Simulation summary

Electrons in MoSBr (F-43m) was studied in r2SCAN with spin–orbit coupling (remark: The undoped crystal's own electrons and holes change the coefficient by 10 μV/K or more up to 10¹⁸ per cm³ at 900 K, and the second set's often at heavier doping and lower temperature too. Those values hang on the gap, and on giving electrons and holes the same relaxation time. r2SCAN usually makes a gap too narrow. HSE06 gives these bands a gap of 1.72 eV), where its Seebeck coefficient α for a doping density of 1e+18/cm³ at 900 K equals -593 uV/K, its Seebeck coefficient α for a doping density of 1e+19/cm³ at 900 K equals -486 uV/K, its Seebeck coefficient α for a doping density of 1e+20/cm³ at 900 K equals -294 uV/K and its Seebeck coefficient α for a doping density of 1e+21/cm³ at 900 K equals -112 uV/K.